compound	symmetry	system	theory	result
ZrO2-terminated cubic perovskite-type BaZrO3 (001) covered by Re (0001)	-	-	r²SCAN+rVV10 with HSE06 band edges	electron Schottky barrier 1.54 eV
Cu3(TeO3)Cl3	P-1	-	r2SCAN	hole mass 5° off [110] 11 mₑ; hole mass 4° off the ab-plane normal 34 mₑ
Ir2Co	C2/m	(100) face, 18.6 Å thick	PBEsol	electron work function 5.27 eV
Co2NiAl3	P4/mmm	-	r2SCAN	lattice constant a 2.831 Å; lattice constant c 8.551 Å; ρ 6.239 g/cm3; mean NN distance 2.452 Å; average nearest-neighbor distance around Al (CN = 8) 2.457 Å
Zr3CoGa3	C2/m	-	r2SCAN	C46 -4.3 GPa
TiNbVZn	P4mm	-	r2SCAN	reflectivity at 450 nm 55 %; reflectivity at 550 nm 52 %; reflectivity at 633 nm 55 %; reflectivity at 650 nm 56 %
Sr7CaCo3Fe5O24	Cm	-	r²SCAN+U	μ_0M 0.75 T; spin polarization at E_F 84 %
CuCoFeF6	P42nm	-	r²SCAN+U	root-mean-square displacement of fluorine along the c axis at 298 K 0.108 Å; u_rms,⊥c(F, 298 K) 0.129 Å